First-principles data

DFT-r2SCAN run on MgCdSi [P3] finished: net spin moment = 0.00 μ_B/atom
DFT (LDA) run on tetragonal Na2ScGaS4 [I-4] finished: CBM effective mass = 0.84 m₀
DFT-HSE06 run on orthorhombic Ca2CuS3 [Immm] finished: calculated VBM–CBM gap = 0.00 eV
DFT-r2SCAN run on hexagonal Zr6RuSi2 [P-62m] finished: volume-normalized absorption cross section of a small nanosphere in water (400–700 nm) = 14 μm²/μm³, volume-normalized absorption cross section of a small nanosphere in water (700–1350 nm) = 4.9 μm²/μm³
DFT-HSE06 run on monoclinic Mg2Zn4SSe5 [Cm] finished: volume = 23.6 A^3/atom
DFT-r2SCAN run on PaRuP [P-6m2] finished: occupation n_6d per Pa atom = 3.0, occupied Pa 6d band centre relative to EF = -3.09 eV, occupation n_5f per Pa atom = 1.7, occupied Pa 5f band centre relative to EF = -1.30 eV, occupation n_4d per Ru atom = 7.3, occupied Ru 4d band centre relative to EF = -2.41 eV
DFT-r2SCAN run on tetragonal Ni3Zn [I4/mmm] finished: volume-normalized absorption cross section of a small nanosphere in water (400–700 nm) = 18 μm²/μm³, volume-normalized absorption cross section of a small nanosphere in water (700–1350 nm) = 3.5 μm²/μm³
r²SCAN+rVV10 with HSE06 band edges run on Ag2HgSnTe2S2 [C2], N on Te's site finished: (0/1−) thermodynamic transition level above the valence band edge = 0.10 eV, (0/1−) thermodynamic transition level below the conduction band edge = 0.55 eV